| Crystal | Symmetry | Functional | Result |
|---|---|---|---|
| K₂LiPuCl₆ | #14 | r2SCAN+U | main component Vzz of the EFG tensor at K -0.70 ×10²¹ V/m²; potassium electric field gradient (EFG) asymmetry parameter 0.23; modulus of the potassium nuclear quadrupole coupling e²Qq/h 1.03 MHz; highest ν_NQR(K) 0.517 MHz; main component Vzz of the EFG tensor at Li -0.028 ×10²¹ V/m²; lithium electric field gradient (EFG) asymmetry parameter 0.49 |
| La₆As₅F | #12 | r2SCAN+rVV10 | main component Vzz of the EFG tensor at F -0.04 ×10²¹ V/m² |
| KFeZrS₃ | #63 | r²SCAN | main component Vzz of the EFG tensor at K -0.99 ×10²¹ V/m²; potassium electric field gradient (EFG) asymmetry parameter 0.70; modulus of the potassium nuclear quadrupole coupling e²Qq/h 1.45 MHz; highest ν_NQR(K) 0.780 MHz; main component Vzz of the EFG tensor at Fe 3.71 ×10²¹ V/m²; iron electric field gradient (EFG) asymmetry parameter 0.21 |
| Sr₃Pd₂ | #127 | r²SCAN | main component Vzz of the EFG tensor at Pd -7.19 ×10²¹ V/m²; palladium electric field gradient (EFG) asymmetry parameter 0.44; modulus of the palladium nuclear quadrupole coupling e²Qq/h 115 MHz; highest ν_NQR(Pd) 33.2 MHz |
| KNaAs₃ | #69 | r2SCAN+rVV10 | main component Vzz of the EFG tensor at K 1.03 ×10²¹ V/m²; potassium electric field gradient (EFG) asymmetry parameter 0.88; modulus of the potassium nuclear quadrupole coupling e²Qq/h 1.51 MHz; highest ν_NQR(K) 0.846 MHz; main component Vzz of the EFG tensor at Na 0.54 ×10²¹ V/m²; sodium electric field gradient (EFG) asymmetry parameter 0.04 |
| W₈Fe | #139 | r²SCAN | main component Vzz of the EFG tensor at Fe -0.66 ×10²¹ V/m²; iron electric field gradient (EFG) asymmetry parameter 0.00 |
| CoMnO₃ | #12 | r2SCAN+U | main component Vzz of the EFG tensor at Co -9.64 ×10²¹ V/m²; cobalt electric field gradient (EFG) asymmetry parameter 0.49; modulus of the cobalt nuclear quadrupole coupling e²Qq/h 97.9 MHz; highest ν_NQR(Co) 20.5 MHz; main component Vzz of the EFG tensor at Mn -4.08 ×10²¹ V/m²; manganese electric field gradient (EFG) asymmetry parameter 0.54 |
| Cs₂ThCl₆ | #164 | r2SCAN+rVV10 | main component Vzz of the EFG tensor at Cs -2.06 ×10²¹ V/m²; cesium electric field gradient (EFG) asymmetry parameter 0.00; modulus of the cesium nuclear quadrupole coupling e²Qq/h 0.170 MHz; highest ν_NQR(Cs) 0.037 MHz; main component Vzz of the EFG tensor at Th 10.2 ×10²¹ V/m²; thorium electric field gradient (EFG) asymmetry parameter 0.00 |